DFT results

Q: What does GGA-PBEsol give for Ag3VS3Te [R3m]?
A: The conventional cell volume (hexagonal axes, 24 atoms) is 624.4 Å³.